r2SCAN+U gives Ba4NiO5 [P4/nmm] a total spin moment per formula unit of 0.00 μB.
r2SCAN+rVV10 gives Tl3TmTe6 [Cm] (remark: 4f moments left out) a total spin moment per formula unit of 0.00 μB.
r2SCAN predicts that Nb3Zn4Al3 [Cmmm] has a total spin moment per formula unit of 0.00 μB.
PBEsol gives CoNi2Zn [P4/mmm] (remark: other calculations of this phase find no net moment) a total spin moment per formula unit of 2.41 μB.